crystal  symmetry  system  theory  surface energy [J/m²]
La2Ga2Te  R-3m, #166  (01-15) surface, terminated by Ga over La  r2SCAN+rVV10  0.92